Computed values

We ran r2SCAN+rVV10 with HSE06 band edges on P212121 BaSiO3(001) on I-42d CuGaTe2(110) and found that its VBO (film − the substrate) is -2.93 eV and its CBO (film − the substrate) is 2.33 eV.

We ran PBEsol on OsPt$_{4}$Ni$_{3}$ (space group I4/mmm) and found that its electronic density of states near the Fermi level (within about 0.2 eV) is 1.557 states/eV per atom, its electron spin polarization in an energy window around E$_{F}$ is -28.54 %, its Hill shear modulus is 118.2 GPa, its Hill Young's modulus E$_{H}$ is 310.3 GPa, its elastic stiffness constant C$_{11}$ is 393.0 GPa and its elastic stiffness constant C$_{12}$ is 239.5 GPa.